Simulation summary

Calculations on B<sub>6</sub>Ce (Pm-3m) with optB86b-vdW yield a cell volume of 69.51 Å³, a number of atoms in the cell of 7 and a volume per atom of 9.930 Å³.

With r²SCAN+rVV10, we obtain for C<sub>20</sub>H<sub>17</sub>NO (P-1) a cell volume V (Z = 2) of 712.1 Å³.

With DFT-PBEsol, we obtain for TiSi (Cmmm) a unit cell volume of 56.47 Å³, a number of atoms in the cell of 4 and a volume per atom of 14.12 Å³.

With DFT (LDA), we obtain for In5N2Sb3 (I-4m2) a unit-cell volume of 505.9 Å³ and a number of formula units Z of 2.

With DFT-PBEsol, we obtain for CuO<sub>6</sub>Ta<sub>2</sub> (P-42<sub>1</sub>m) a unit cell volume of 204.5 Å³, a number of formula units Z of 2 and a volume per atom of 11.36 Å³.

With DFT-r2SCAN, we obtain for PbSnO3 (Amm2) a cell volume (10 atoms) of 138.3 Å³.

Calculations on Ru3Au5 (Pmn21) with DFT-r2SCAN yield a unit cell volume of 1301 Å³ and a number of atoms in the cell of 80.

With DFT-PBEsol, we obtain for ordered Ga<sub>0.2</sub>Al<sub>0.8</sub>Sb (I-4) a unit cell volume (20 atoms) of 581.1 Å³.

Calculations on GeO<sub>3</sub>Zn ilmenite with DFT-HSE06 yield a unit cell volume (hexagonal axes, Z = 6) of 296.5 Å³.

Calculations on BeNbO<sub>4</sub>Rb (P31c) with DFT-r2SCAN yield a volume of the conventional unit cell (14 atoms) of 228.2 Å³ and a volume per atom of 16.30 Å³.

Calculations on Mo<sub>9</sub>NbW<sub>2</sub> (Immm) with r²SCAN+SOC yield a unit cell volume of 380.6 Å³ and a number of atoms in the cell of 24.

Calculations on CdPb<sub>4</sub>S<sub>2</sub>Se<sub>3</sub> (R-3m) with r²SCAN+SOC yield a unit cell volume (hexagonal axes, Z = 3) of 805.1 Å³ and a volume per atom of 26.84 Å³.

Calculations on Ga<sub>4</sub>SSe<sub>5</sub> (Cm) with MACE-MPA-0+D3(BJ) (machine-learned potential) yield a unit-cell volume of 454.8 Å³, a number of formula units Z of 2 and a volume per atom of 22.74 Å³.

Calculations on Bi<sub>4</sub>Ca<sub>8</sub>H<sub>2</sub>O (I4/mmm) with r²SCAN+rVV10 yield a unit-cell volume of 742.2 Å³ and a number of atoms in the cell of 30.

Calculations on Fe<sub>3</sub>N<sub>8</sub>Sr<sub>8</sub> (C2/m) with DFT-r2SCAN yield a conventional cell volume (38 atoms) of 714.4 Å³.

With r²SCAN+rVV10, we obtain for NaFeSe2 (C2/c) a unit-cell volume (64 atoms) of 1533 Å³ and a volume per atom of 23.95 Å³.

With PET-MAD-S 1.6 (machine-learned potential), we obtain for MoAl (Cmmm) (remark: doubtful: it relaxed to a cell whose proportions differ from the given one's by over 8%) a unit cell volume (4 atoms) of 60.44 Å³.

With DFT-PBEsol, we obtain for BeCd<sub>2</sub>Te<sub>4</sub>Zn (R3m) a conventional cell volume (hexagonal axes) of 706.3 Å³, a number of formula units Z of 3 and a volume per atom of 29.43 Å³.

With DFT-r2SCAN, we obtain for Lu4Pt7Ge6 (Im-3m) a unit cell volume of 595.0 Å³, a number of atoms in the cell of 34 and a volume per atom of 17.50 Å³.

With DFT-PBEsol, we obtain for VMoNi12In2 (I4/mmm) a volume of the unit cell (32 atoms) of 376.8 Å³ and a volume per atom of 11.77 Å³.

Calculations on BeSTe<sub>2</sub>Zn<sub>2</sub> (Imm2) with DFT-PBEsol yield a conventional cell volume (12 atoms) of 274.2 Å³.

With DFT-r2SCAN, we obtain for Pb<sub>2</sub>Rh<sub>3</sub>S<sub>2</sub> (R-3m) a volume of the unit cell (hexagonal axes) of 401.3 Å³ and a number of atoms in the cell of 21.

Calculations on GeYZr (P4/nmm) with DFT-r2SCAN yield a unit cell volume of 139.3 Å³ and a number of atoms in the cell of 6.

Calculations on O<sub>7</sub>Pm<sub>2</sub>Zr<sub>2</sub> (Fd-3m) with DFT-r2SCAN yield a conventional cell volume (88 atoms) of 1210 Å³.